DFT results

crystal; space group; case; method; thermopower at 600 K for a doping level of 1e+18 cm⁻³ [μV/K]; thermopower at 600 K for a doping level of 1e+19 cm⁻³ [μV/K]; thermopower at 600 K for a doping level of 1e+20 cm⁻³ [μV/K]; thermopower at 600 K for a doping level of 1e+21 cm⁻³ [μV/K]
ReNCl₄; I4, no. 79; free holes; HSE06 + spin-orbit coupling; 821; 622; 425; 234